First-principles data

beta-GaSe | r²SCAN+D4 | unit cell volume 197.0 Å³ | number of formula units Z 4
Zr₅IrGa₂ (I4/mmm) | r²SCAN | unit cell volume (16 atoms) 306.7 Å³
Ti3Pd4Si4 (Immm) | PET-OMat-S (machine-learned potential) | unit cell volume (22 atoms) 335.3 Å³
SmCN₂ (R3̄m) | r²SCAN | unit cell volume (hexagonal axes) 177.6 Å³ | number of atoms in the cell 12
In₄AlNAs₄ (Cm) | SevenNet-l3i5 (machine-learned potential) | unit cell volume 488.5 Å³ | number of atoms in the cell 20
BaPbTi₂O₆ (Pmm2) | GGA-PBE | unit cell volume 138.7 Å³ | number of atoms in the cell 10 | volume per atom 13.87 Å³
ScMgCrH6 (F-43m) | r²SCAN | unit cell volume (36 atoms) 280.4 Å³ | volume per atom 7.790 Å³
Nb₅VMo₂ (C2) | r²SCAN | unit cell volume (Z = 2) 268.8 Å³
NaLi2Sc3N3Cl3 (Cm) | GGA-PBEsol | unit cell volume (Z = 2) 352.0 Å³
SrGeF (R-3m) | DFT-LDA | unit cell volume (hexagonal axes) 354.4 Å³ | number of atoms in the cell 18 | volume per atom 19.69 Å³
LaNiBi (F4̄3m) | r²SCAN | unit cell volume (Z = 4) 301.4 Å³ | volume per atom 25.12 Å³
CaBiO₃ (R3) | r²SCAN | unit cell volume (hexagonal axes) 446.1 Å³ | number of atoms in the cell 30
Ga₅NP₄ (Imm2) | GGA-PBEsol | unit cell volume (20 atoms) 361.3 Å³ | volume per atom 18.07 Å³
Bi₂ScFeO₆ (R3) | GGA-PBEsol | unit cell volume (hexagonal axes, Z = 3) 388.1 Å³
CrCuAl (P4/nmm) | r²SCAN | unit cell volume 76.62 Å³ | number of formula units Z 2 | volume per atom 12.77 Å³
KGaSe₂ (C2/c) | r²SCAN | unit cell volume (16 atoms) 485.0 Å³ | volume per atom 30.31 Å³
HfSnO4 (Cmmm) | r²SCAN+rVV10 | unit cell volume (12 atoms) 147.2 Å³ | volume per atom 12.27 Å³
LaAu₂Li₂ (I4/mmm) | TM | unit cell volume 206.0 Å³ | number of formula units Z 2
Ti₄MnBi₂ (I4/mcm) | r²SCAN | unit cell volume (28 atoms) 560.6 Å³ | volume per atom 20.02 Å³
V₄NiPd (P2/m) | HSE | unit cell volume (6 atoms) 76.60 Å³
MoSi2-type Cr₂Al | GGA-PBEsol | unit cell volume (Z = 2) 73.71 Å³
ZrTiSe₄ (P2/m) | PBE+D3(BJ) | unit cell volume 134.2 Å³ | number of formula units Z 1
Tl₂O (R3̄m) | r²SCAN | unit cell volume (hexagonal axes, 9 atoms) 214.4 Å³ | volume per atom 23.82 Å³
U₂RhMg₈ (P4/mmm) | GGA-PBEsol | unit cell volume 251.4 Å³ | number of atoms in the cell 11
Ca₃In₂O₆ (I4/mmm) | r²SCAN+D4 | unit cell volume 316.3 Å³ | number of formula units Z 2 | volume per atom 14.38 Å³
TaAg₄W₃ (Im3̄m) | GGA-PBE | unit cell volume 271.0 Å³ | number of atoms in the cell 16
VCr3 (Fm-3m) | r²SCAN | unit cell volume 205.1 Å³ | number of formula units Z 4
spinel MgIn2O4 (Fd-3m) | GGA-PBE | unit cell volume 741.1 Å³ | number of formula units Z 8
beta-MnS (F-43m) | r²SCAN | unit cell volume (Z = 4) 170.2 Å³ | volume per atom 21.27 Å³
MoRu₂Co (Pmm2) | HSE | unit cell volume (Z = 2) 103.1 Å³
HfAsBi (P4/nmm) | DFT-LDA | unit cell volume 135.4 Å³ | number of formula units Z 2 | volume per atom 22.57 Å³
ErFeO3 (Pnma) | GGA-PBEsol | unit cell volume (Z = 4) 215.0 Å³